{"formula": "PtPd2Te6", "sg": "R-3", "xc": "GGA-PBEsol", "unit cell volume (hexagonal axes, 27 atoms) [Å³]": 649.6, "volume per atom [Å³]": 24.06}
{"formula": "Cu3RuO5", "sg": "P4/nmm", "xc": "r2SCAN meta-GGA", "unit cell volume [Å³]": 203.0, "number of formula units Z": 2, "volume per atom [Å³]": 11.28}
{"formula": "Sc3Ti3Ru2Al4", "sg": "I4/mmm", "xc": "r2SCAN meta-GGA", "unit cell volume (24 atoms) [Å³]": 401.0}
{"formula": "CsNaHgO2", "sg": "I4mm", "xc": "GGA-PBEsol", "unit cell volume (10 atoms) [Å³]": 235.3, "volume per atom [Å³]": 23.53}